Calculated properties

We ran r²SCAN on MnPd4H (P4/mmm) and found that its volume of the unit cell (24 atoms) is 308.9 Å³.
When Fr2AcAgCl6 (Fm-3m) is calculated with r²SCAN+rVV10, the volume of the unit cell (Z = 4) is 1358 Å³ and the volume per atom is 33.95 Å³.